Calculated properties

crystal & space group & method & energy above the ground-state hull [meV/atom] & E_coh [eV per atom] & DOS at the Fermi level [per eV per atom] & band-structure Sommerfeld coefficient γ_band [mJ/(mol K²)] & ρ_calc [g/cm³] \\
\hline
Y2CuSe4 & P21/m & r2SCAN & 86 & 4.72 & 0.07 & 1.12 & 5.88 \\
Mg1 Sc14 Zr1 & No. 38 & r2SCAN & 67 & 3.93 & 0.89 & 33.6 & 3.14 \\